{"formula": "Al2SbBi", "sg": "P-4m2", "case": "at the lattice parameters of Ga2SbBi", "xc": "r²SCAN", "computed smallest direct gap [eV]": 1.065}
{"formula": "InSbS3", "sg": "C2/m", "case": "sheet, 1 layer", "xc": "TASK", "computed smallest direct gap [eV]": 2.258}